Formula & Space group & Functional & Median phonon energy weighted by contribution to the resistivity at 77 K [meV] \\
\hline
CaPdPb & P$\bar{6}$2m & DFT (r2SCAN) & 7.4 \\